Simulation summary

With DFT-r2SCAN, we obtain for Rh$_{3}$Zn$_{3}$Sb [R-3m] a ΔH$_{f}$ of -0.41 eV/atom.

With DFT-r2SCAN, we obtain for ZrAuZnSn [Pmmm] a real part of the dielectric function at 633 nm of 9.3 and an imaginary relative permittivity (2nk) at 633 nm of 20.